Compound  Symmetry  Case  Functional  Remark  Result
hexagonal Dy₃CuSiSe₇  P6₃  -  r²SCAN  -  B/G ratio 2.05; longitudinal sound velocity 3.84 km s⁻¹; transverse wave speed cT 2.09 km s⁻¹; Debye-averaged speed of sound 2.33 km s⁻¹; T_Debye 244 K; κ_min 0.55 W/m-K
orthorhombic CdZnSe₂  Pmn2₁  interstitial Se (Seᵢ)  r2SCAN+rVV10 with HSE06 band edges  -  ZPL (e⁻ capture at q = +1) 1.60 eV; Franck–Condon shift for electron capture at charge +1 0.23 eV; avg. phonon energy (e⁻ capture at q = +1) 22 meV; lower bound on the electron–phonon coupling strength (Huang–Rhys S) for electron capture at defect charge +1 10.4; classical barrier for nonradiative electron capture in the +1 charge state 2.03 eV; peak emission energy Eem for electron capture at charge +1 (if radiative) 1.37 eV
tetragonal MgWRh₂  P4/mmm  -  r²SCAN  -  width of the photon-energy range with hyperbolic dispersion 0.00 eV; interband ε2 averaged over 800–2500 nm 28
orthorhombic TiReAs₂  Pmc2₁  -  r²SCAN  -  density of states within about 0.2 eV of the Fermi energy 0.491 states/eV per atom
monoclinic Na₅AuO₃  C2/m  -  r²SCAN  -  mean Bader charge on sodium atoms 0.84 e; mean Bader charge on gold atoms 0.06 e; mean Bader charge on oxygen atoms -1.41 e
triclinic C₁₄H₁₄N₂O₄S  P-1  -  r2SCAN+rVV10  -  Vzz at the S nucleus 6.77 ×10²¹ V/m²; EFG asymmetry parameter η at the S site 0.13; size of the S NMR quadrupolar coupling CQ 11.4 MHz; highest ν_NQR(S) 5.70 MHz
Ga/ZnS (110) interface  -  -  r²SCAN  -  energy per unit interface area 0.38 J m-2
orthorhombic HfRuGe  Pnma  -  r2SCAN+SOC  -  theoretical energy gap 0.00 eV
ZnF₂ (100)/BeO (11-20) stack  -  -  r2SCAN+rVV10 with HSE06 band edges  -  valence band step from BeO to ZnF₂ -1.72 eV; conduction band step from BeO to ZnF₂ -5.16 eV
triclinic AgAlSi₃O₈  P-1  -  r²SCAN  -  Vzz at the Ag nucleus 8.40 ×10²¹ V/m²; EFG asymmetry parameter η at the Ag site 0.73; Vzz at the Al nucleus -0.71 ×10²¹ V/m²; EFG asymmetry parameter η at the Al site 0.20; size of the Al NMR quadrupolar coupling CQ 2.53 MHz; highest ν_NQR(Al) 0.753 MHz
monoclinic SrPuO₂(TeO₃)₂  C2/m  -  r2SCAN+rVV10  -  nearest-neighbour Pu–O distance 1.78 Å; nearest-neighbour Te–O distance 1.84 Å; nearest-neighbour Sr–O distance 2.45 Å
tetragonal LaPd₇P₂  I4/mmm  -  r²SCAN  -  optical absorption per unit volume of a small spherical particle in water between 400 and 700 nm 14 μm²/μm³; optical absorption per unit volume of a small spherical particle in water between 700 and 1350 nm 7.4 μm²/μm³
Pm (0001)/CdZnTe₂ (112) [zincblende (110)]  -  -  r2SCAN+rVV10  this method failed a lab check: work of separation  separation work 1.76 J m-2
tetragonal Sc₂MnPt₃Si₄  P-4m2  -  r2SCAN+SOC  -  orbital magnetic moment of scandium with spins along the a axis 0.001 Bohr magnetons
CaC6  R-3m  -  r2SCAN+SOC  The undoped crystal's own electrons and holes change the coefficient by 10 μV/K or more up to 10²¹ per cm³ at 300 K, up to 10²¹ at 600 K and up to 10²¹ at 900 K, and the second set's often at heavier doping and lower temperature too. Those values, of which some even have their sign reversed, hang on the overlap, and on giving electrons and holes the same relaxation time. r2SCAN can close a real gap. HSE06 gives these bands no gap  undoped Seebeck coefficient at 300 K in the density-of-states scattering model -3 μV/K; undoped Seebeck coefficient at 600 K in the density-of-states scattering model -6 μV/K; undoped Seebeck coefficient at 900 K in the density-of-states scattering model -8 μV/K
Zr3Ni2Ge4  C2/m  -  r²SCAN  metallic, and in good metals electrons carry most of the heat  B/G ratio 2.41; longitudinal sound velocity 5.40 km s⁻¹; transverse wave speed cT 2.79 km s⁻¹; Debye-averaged speed of sound 3.13 km s⁻¹; T_Debye 366 K; κ_min 0.95 W/m-K